Calculated properties

Q: What does r2SCAN+rVV10 give for the Ir (001)/wurtzite-structured ZnO (11−20) interface (remark: this method failed a lab check: a work of adhesion's change between two substrates)?
A: The work of separation (WoS) is 1.94 J/m2, the work of adhesion W$_{ad}$ (at most 2γ_metal) is 1.94 J/m2 and the equilibrium wetting angle θ$_{eq}$ is 117 °.

Task: estimate the r2SCAN+rVV10 result for Pnma Ni2Si(001) on F-43m ZnTe(110) (remark: this method failed a lab check: work of separation).
Answer: work of interfacial separation 1.34 J/m2

Task: estimate the r2SCAN+rVV10 result for Pm-3m LaCd(110) on P6/mmm BaAg5(11-21).
Answer: work of interfacial separation 1.62 J/m2, minimum atom–atom distance between film and substrate 2.79 Å and work function of the film minus that of the substrate -0.15 eV

Task: estimate the r2SCAN+rVV10 result for Pm-3m RuAl(110) on R-3m Bi4Se3(0001).
Answer: work of interfacial separation 1.72 J/m2, minimum atom–atom distance between film and substrate 2.46 Å and work function of the film minus that of the substrate -0.17 eV